Simulation summary

| compound | space group | system | theory | remark | formation energy with Fermi level in mid gap [eV] |
|---|---|---|---|---|---|
| IrV3O9 | C2/c | cobalt dopant on an iridium site (Co_Ir), growth conditions giving the lowest defect formation energy | r2SCAN with HSE06 band edges | - | 0.20 |
| CaGa2As2 | P63/mmc | Ca vacancy, in the growth that favours it most | r2SCAN with HSE06 band edges | further charges may be stable | -0.28 |
| Ca3AlN3 | P2_1/c | antisite aluminum on the calcium sublattice (Al_Ca), 4e site at (0.35, 0.72, 0.8), most favorable growth conditions for the defect | r2SCAN with HSE06 band edges | further charges may be stable | 1.37 |
| HgCd2Se2S | Cmc2_1 | fluorine dopant on a selenium site (F_Se), growth conditions giving the lowest defect formation energy | r2SCAN+rVV10 with HSE06 band edges | further charges may be stable | 0.71 |
| Ag4SiO4 | P42/n | B on Si's site, in equilibrium with the phases into which the crystal would decompose | r2SCAN with HSE06 band edges | further charges may be stable | 0.66 |
| Bi4Ge3O12 | I-43d | nickel dopant on a germanium site (Ni_Ge), growth conditions giving the lowest defect formation energy | r2SCAN with HSE06 band edges | further charges may be stable | 0.86 |
| alpha-SrSiO3 | - | vacant strontium site (Va_Sr), 4c position, (x, y, z) = (0.25, 0.25, 0), growth chemical potentials minimizing the defect's E_form | r2SCAN with HSE06 band edges | further charges may be stable | 1.99 |
| CaLaAgTe3 | P2_1/m | fluorine dopant on a tellurium site (F_Te), 2e site at (0.58, 0.25, 0.34), most favorable growth conditions for the defect | r2SCAN+rVV10 with HSE06 band edges | - | 1.81 |